First-principles data

crystal	symmetry	functional	Eg^dir (evGW₀) [eV]
InAlO2	Pna21	evGW0 from r²SCAN	2.79